CsYLuF7 [Amm2] by SevenNet-0 (machine-learned potential) -> formation energy -3.9 eV/atom
C<sub>6</sub>H<sub>18</sub>Cl<sub>2</sub>N<sub>2</sub>O<sub>4</sub> [P1, triclinic] by r2SCAN+rVV10 -> electron density of states mass 10 m_e, effective density of conduction states at 300 K 7.9e+20 per cm³, distance to the next conduction band 1.01 eV, hole mass 4.4 m_e, hole density of states mass 8.1 m_e, effective density of valence states at 300 K 5.8e+20 per cm³
Cu1 Rh3 Zn4 [I4/mmm, tetragonal] by DFT-r2SCAN -> field gradient Vzz (Cu) -0.72 ×10²¹ V/m², field gradient's asymmetry (Cu) 0.00, quadrupole coupling size (Cu) 3.84 MHz, highest NQR line (Cu) 1.92 MHz, field gradient Vzz (Zn) -1.41 ×10²¹ V/m², field gradient's asymmetry (Zn) 0.55
NaAlI4 [I-4], (100) surface, 10.7 Å film by DFT-r2SCAN -> surface electron affinity 2.4 eV